According to revPBE, PbSiC2 (P3m1) has a hole mass (harmonic mean over directions) of 0.319 m_e.
According to PBEsol, T2-MgAl2C2 (P-3m1) has a hole mass (harmonic mean over directions) of 0.607 m_e, a shear modulus (Hill average) of 94.96 GPa, a Young's modulus (Hill average) of 231.8 GPa, an elastic constant C11 of 337.9 GPa and an elastic constant C12 of 90.10 GPa.
At the LDA level, ordered CaSe0.5S0.5 (P4/mmm, No. 123) shows a hole mass (harmonic mean over directions) of 0.393 m_e, a shear modulus (Hill average) of 41.26 GPa, a Young's modulus (Hill average) of 101.3 GPa, a highest zone-centre vibration of the computed cell of 235.9 cm⁻¹, an energy of mixing from CaS and CaSe in the Fm-3m structure of 16.55 meV/atom and a Poisson's ratio (Hill average) of 0.228.
At the RPBE level, ZrHfPb2O6 (R3m, No. 160) (at 1.5 GPa) (remark: doubtful) shows a hole mass (harmonic mean over directions) of 0.890 m_e.
According to PBEsol, marcasite FeS2 (Pnnm) has a hole mass (harmonic mean over directions) of 0.762 m_e.
At the PBE level, β-quartz silica (at 5 GPa) (remark: doubtful) shows a hole mass (harmonic mean over directions) of 2.756 m_e.
According to TPSS, Ca2ZnN2 (I4/mmm) has a hole mass (harmonic mean over directions) of 0.782 m_e.
At the PBEsol level, hexagonal lanthanum oxysulfide (at 4 GPa) shows a hole mass (harmonic mean over directions) of 1.564 m_e, a shear modulus (Hill average) of 57.05 GPa, a Young's modulus (Hill average) of 148.7 GPa, an elastic constant C11 of 197.3 GPa and an elastic constant C12 of 100.7 GPa.
According to LDA, 2H-SnS2 (P-3m1) (-0.5% biaxial strain in the (0001) plane) has a hole mass (harmonic mean over directions) of 0.420 m_e, an energy relative to the unstrained cell of 0.534 meV/atom and a mean in-plane stress, positive in tension of -0.800 GPa.
According to LDA, potassium lanthanum sulfide (KLaS2) (R-3m, No. 166) has a hole mass (harmonic mean over directions) of 0.715 m_e.
At the TPSS level, indium phosphide (InP) shows a hole mass (harmonic mean over directions) of 0.117 m_e. Experiment gives it a hole mass of 0.64 m_e.
At the PW91 level, zinc-blende boron nitride (under biaxial strain of +1% in the (111) plane) shows a hole mass (harmonic mean over directions) of 0.527 m_e, an energy relative to the unstrained cell of 3.572 meV/atom and a mean in-plane stress, positive in tension of 9.859 GPa.